Simulation summary

Task: estimate the LDA result for GeSe2 (Pa-3) (remark: doubtful: it includes the strain energy of another functional's geometry).
Answer: energy relative to the P41212 structure 84.13 meV/atom